Computed values

Crystal	Space group	Theory	Remark	Result
orthorhombic BaErCuSe3	Cmcm, no. 63	r2SCAN+rVV10	without LO-TO splitting	highest Γ-point phonon frequency 197 cm⁻¹
tetragonal Fr4KBr5	I4/m, no. 87	r2SCAN+rVV10	-	effective hole mass parallel to the ab plane 13 mₑ; effective hole mass along the crystallographic c axis 1.8 mₑ